Q: What does r2SCAN+SOC give for RbTlSbF$_{5}$ (Cmcm)?
A: The electronic band gap at the r2SCAN+SOC level is 4.43 eV.

Task: estimate the vdW-DF3-opt2 result for ordered Sc$_{3}$Al$_{0.5}$Ga$_{0.5}$Si$_{2}$ (C2/m).
Answer: mean density of states in a window of roughly ±0.4 eV centred on E$_{F}$ 0.561 states/eV per atom and mixing energy relative to Sc$_{3}$AlSi$_{2}$ and Sc$_{3}$GaSi$_{2}$ in the Immm structure 0.096 meV atom⁻¹

Q: What does DFT-r2SCAN give for intermetallic HfAuZn$_{3}$ (Pnma)?
A: The interband part of Im ε(ω) at a photon energy of 3 eV is 18 and the interband part of Im ε(ω) at a photon energy of 5 eV is 6.3.

Task: estimate the r2SCAN shifted to the HSE06 gap result for magnesium rhodium oxide (MgRh$_{2}$O$_{4}$) (Pnma).
Answer: n (E ∥ a, λ = 589 nm) 2.79, refractive index n along [010] at λ = 589 nm 2.72 and refractive index n$_{c}$ at 589 nm 2.78

Q: What does r2SCAN+rVV10 give for silver zinc indium telluride (AgZn$_{2}$InTe$_{4}$) (I$\bar{4}$2m)?
A: The Ag 4d PDOS per atom integrated over occupied states is 9.9, the Ag 4d-band center vs. VBM (occupied states) is -3.75 eV, the Zn 3d PDOS per atom integrated over occupied states is 10, the Zn 3d-band center vs. VBM (occupied states) is -7.09 eV, the In 5s PDOS per atom integrated over occupied states is 1.1 and the In 5s-band center vs. VBM (occupied states) is -6.31 eV.

Task: estimate the r2SCAN shifted to the HSE06 gap result for Li$_{4}$GeIrO$_{6}$ (C2).
Answer: n (E ∥ a, λ = 589 nm) 1.41, refractive index n along [010] at λ = 589 nm 2.82 and refractive index along c* at a wavelength of 589 nm 2.14

Q: What does PBEsol, with the gap widened to HSE06's give for hexagonal InGaO$_{3}$ (P6$_{3}$/mmc)?
A: The electronic part of the relative permittivity after widening the bandgap to that of HSE06 is 4.0 and the static dielectric constant with the band gap corrected to the HSE06 value is 12.3.

Task: estimate the r2SCAN with HSE06's shift result for amorphous Si$_{0.311}$C$_{0.27}$N$_{0.419}$:H (26 at.% H, 2.621 g/cc) (remark: a learned potential made the glass; this method failed a lab check: refractive index).
Answer: RI at 633 nm 2.084